Computed values

| crystal | space group | method | result |
|---|---|---|---|
| Pb7Si | P-43m | PBEsol | unit cell volume 303.7 Å³; number of atoms in the cell 8 |
| RhInSn3 | No. 12 | r2SCAN | unit-cell volume 472.6 Å³; number of atoms in the cell 20 |
| HfTaAu | No. 129 | MACE-MPA-0 (machine-learned potential) | unit cell volume 113.8 Å³; number of formula units Z 2 |
| cubic cadmium peroxide | - | HSEsol | unit cell volume (Z = 4) 145.2 Å³ |